First-principles data

We ran r2SCAN0 on CdI2-type CoI2 and found that its unit cell volume (Z = 1) is 100.1 Å³. We ran DFT-PBEsol on Mg2CdZnTe4 (magnesium cadmium zinc telluride) [No. 156] and found that its cell volume V is 257.8 Å³, its number of formula units Z is 1 and its volume per atom is 32.22 Å³. We ran DFT-PBEsol on CuZn2Ge (copper zinc germanide) [No. 25] and found that its unit-cell volume (4 atoms) is 57.62 Å³. We ran r2SCAN+rVV10 on TlPbSnBr5 [C2/c] and found that its volume of the conventional unit cell (Z = 4) is 1180 Å³. We ran rVV10 on SnTe2 (tin telluride) [No. 164] and found that its volume of the unit cell is 98.50 Å³ and its number of atoms in the cell is 3. We ran DFT-r2SCAN on intermetallic Sc5CoCu4 [No. 123] and found that its unit cell volume (Z = 1) is 166.9 Å³ and its volume per atom is 16.69 Å³. When YCuSi (yttrium copper silicide) [No. 129] is calculated with DFT-PBEsol, the unit-cell volume (Z = 2) is 107.3 Å³. When intermetallic Li2MgIn4 [No. 123] is calculated with DFT-r2SCAN, the unit cell volume is 153.7 Å³, the number of formula units Z is 1 and the volume per atom is 21.95 Å³. When KMgSb (potassium magnesium antimonide) [No. 129] is calculated with PET-OMAD-S (machine-learned potential), the unit cell volume (6 atoms) is 186.4 Å³. We ran r2SCAN+D4 on HIO [No. 62] and found that its unit cell volume is 258.0 Å³, its number of formula units Z is 4 and its volume per atom is 21.50 Å³. We ran PET-MAD-S 1.6 (machine-learned potential) on Cd4HgTe5 [Imm2] and found that its unit cell volume (20 atoms) is 705.2 Å³. When HfZr2TiSi4O16 [No. 115] is calculated with DFT-PBEsol, the cell volume V is 254.0 Å³ and the number of formula units Z is 1. We ran DFT-r2SCAN on intermetallic Ca2CuAl3 [No. 194] and found that its conventional cell volume (Z = 2) is 239.8 Å³. We ran N12 on Fr2RbBiF6 (francium rubidium bismuth fluoride) [No. 225] and found that its unit-cell volume is 959.7 Å³ and its number of formula units Z is 4. When CaSc2TiS6 (calcium scandium titanium sulfide) [No. 12] is calculated with r2SCAN+D3, the unit-cell volume is 441.8 Å³ and the number of atoms in the cell is 20. When intermetallic Ta4Nb2Fe7 [No. 166] is calculated with DFT-r2SCAN, the unit cell volume (hexagonal axes, Z = 3) is 560.0 Å³ and the volume per atom is 14.36 Å³. When Ag2AlGaTe4 [I-4] is calculated with DFT-PBEsol, the unit cell volume is 477.9 Å³ and the number of formula units Z is 2. We ran DFT-r2SCAN on Pd5Te (palladium telluride) [No. 12] and found that its cell volume V (Z = 2) is 193.8 Å³. We ran PBE+U on Na2MnNb2O7 (sodium manganese niobium oxide) [No. 63] and found that its volume of the conventional unit cell is 620.6 Å³, its number of formula units Z is 4 and its volume per atom is 12.93 Å³. We ran r2SCAN+rVV10 on K7Si3C32F21 [No. 1] and found that its unit-cell volume (Z = 1) is 839.2 Å³. We ran DFT-PBE on Na3LiBrCl3 [No. 44] and found that its unit cell volume is 932.1 Å³, its number of formula units Z is 4 and its volume per atom is 29.13 Å³. When CsRbMnI6 (cesium rubidium manganese iodide) [No. 216] is calculated with WC, the unit cell volume (Z = 4) is 1324 Å³. When Li2Nb2SeS5 [Cm] is calculated with DFT-r2SCAN, the conventional cell volume is 352.1 Å³, the number of formula units Z is 2 and the volume per atom is 17.61 Å³. We ran MACE-MPA-0 (machine-learned potential) on LaYAl2O6 (lanthanum yttrium aluminum oxide) [No. 44] and found that its unit cell volume is 216.9 Å³, its number of atoms in the cell is 20 and its volume per atom is 10.84 Å³. When ZrVCu2Ge4 [P4mm] is calculated with HSE12s, the unit cell volume (8 atoms) is 121.1 Å³. When CsPbBiS3 (cesium lead bismuth sulfide) [No. 156] is calculated with r2SCAN+rVV10, the conventional cell volume (Z = 4) is 696.2 Å³. When Sc3CoC4 [Immm] is calculated with DFT-PBE, the volume of the conventional unit cell (Z = 2) is 177.7 Å³ and the volume per atom is 11.10 Å³. When YGe (yttrium germanide) [No. 62] is calculated with DFT-r2SCAN, the unit-cell volume (8 atoms) is 181.6 Å³ and the volume per atom is 22.70 Å³. When intermetallic NiCu4 [No. 166] is calculated with MEAM (force field), the unit cell volume (hexagonal axes, 15 atoms) is 174.2 Å³. We ran r2SCAN+SOC on intermetallic AgCuZn2 [No. 119] and found that its conventional cell volume is 112.4 Å³ and its number of formula units Z is 2. We ran DFT-r2SCAN on Sr2Ga3Ge4 (strontium gallium germanide) [No. 64] and found that its unit-cell volume is 775.8 Å³, its number of atoms in the cell is 36 and its volume per atom is 21.55 Å³. We ran r2SCAN+D3 on Ba2CuTeO6 [C2/m] and found that its conventional cell volume is 561.2 Å³ and its number of atoms in the cell is 40.